DFT results

| crystal | space group | method | remark | result |
|---|---|---|---|---|
| AlIrBaO₆ | P312 | PBEsol | - | unit cell volume 127.5 Å³; number of atoms in the cell 9 |
| CsCl-type AlSc | - | PET-OMat-S (machine-learned potential) | - | volume of the unit cell 38.64 Å³; number of atoms in the cell 2; volume per atom 19.32 Å³ |
| K₂NbF₇ (potassium heptafluoroniobate) | P2₁/c | r2SCAN | - | unit cell volume (40 atoms) 622.0 Å³ |
| A15 AlV₃ | - | SevenNet-l3i5 (machine-learned potential) | - | conventional cell volume (8 atoms) 111.2 Å³ |
| Nb₂SrK₂O₇ | I4/mmm | MS2 | doubtful: the pseudopotential, basis or grid may have caused an error | cell volume 353.0 Å³; number of atoms in the cell 24 |
| FeTiGe | P6₃/mmc | r2SCAN | - | volume of the conventional unit cell (6 atoms) 79.36 Å³; volume per atom 13.23 Å³ |
| Pd₄SrSb₂ | P4₂/mnm | r2SCAN+rVV10 | - | unit cell volume 278.9 Å³; number of formula units Z 2 |
| PbPd₅Sb | P4/mmm | MACE-MPA-0 (machine-learned potential) | - | cell volume V 128.8 Å³; number of formula units Z 1 |
| HfCeF₇ | P2₁ | r2SCAN+rVV10 | - | conventional cell volume 297.2 Å³; number of formula units Z 2 |
| AgPd₃Fe | C2/m | PET-OMat-S (machine-learned potential) | doubtful: the cells may differ in a second way, such as a distortion that only some of them made, so their differences needn't come from the stated change | unit cell volume 305.3 Å³; number of atoms in the cell 20 |
| Pb₃SSe₂ | P3̄m1 | HSE06 | - | unit cell volume 170.6 Å³; number of formula units Z 1 |
| alpha-KHF2 | I4/mcm | RPBE | - | cell volume (16 atoms) 247.8 Å³ |